Calculated properties

compound & space group & theory & result & measured \\
\hline
Sr$_6$N$_2$Te$_3$ & R-3c & DFT-HSE06 & optical dielectric constant 5.61; refractive index (RI) 2.37; birefringence Δn 0.041; below-bandgap Fresnel reflectance 0.165; high-frequency polarizability α$_∞$ 46.1 Å³ per formula unit & - \\
KZn(CO₃)F & P6̄c2 & DFT-r2SCAN & optical dielectric constant 2.47; ionic permittivity 4.05; refractive index (RI) 1.57; birefringence Δn 0.126; below-bandgap Fresnel reflectance 0.049; high-frequency polarizability α$_∞$ 7.12 Å³ per formula unit & - \\
Tl$_2$Hg$_2$PdCl$_8$ & C2/m & r2SCAN and r2SCAN+rVV10 & optical dielectric constant 4.12; ionic permittivity 7.94; refractive index (RI) 2.03; birefringence Δn 0.176; below-bandgap Fresnel reflectance 0.116; high-frequency polarizability α$_∞$ 41.3 Å³ per formula unit & - \\
Ag$_4$InF$_7$ & P-1 & DFT-r2SCAN & optical dielectric constant 3.48; ionic permittivity 17.6; refractive index (RI) 1.86; birefringence Δn 0.102; below-bandgap Fresnel reflectance 0.091; high-frequency polarizability α$_∞$ 18.7 Å³ per formula unit & - \\
Mg$_3$ZnO$_4$ & P-43m & DFT-r2SCAN & optical dielectric constant 3.12; ionic permittivity 3.14; refractive index (RI) 1.77; birefringence Δn 0.000; below-bandgap Fresnel reflectance 0.077; high-frequency polarizability α$_∞$ 9.36 Å³ per formula unit & - \\
Ca$_2$H$_3$Br & P-3m1 & DFT-HSE06 & optical dielectric constant 4.24; refractive index (RI) 2.06; birefringence Δn 0.094; below-bandgap Fresnel reflectance 0.120; high-frequency polarizability α$_∞$ 11.2 Å³ per formula unit & - \\
CaNiSi2O6 & C2/c & r2SCAN+U and HSE06 & optical dielectric constant 3.03; ionic permittivity 5.19; refractive index (RI) 1.74; birefringence Δn 0.037; below-bandgap Fresnel reflectance 0.073; high-frequency polarizability α$_∞$ 10.5 Å³ per formula unit & refractive index 1.7513 (clinopyroxene, at 589 nm, middle principal value) \\
AgMo(SO$_4$)$_2$ & C2/m & DFT-HSE06 & optical dielectric constant 2.94; refractive index (RI) 1.71; birefringence Δn 0.047; below-bandgap Fresnel reflectance 0.069; high-frequency polarizability α$_∞$ 15.1 Å³ per formula unit & - \\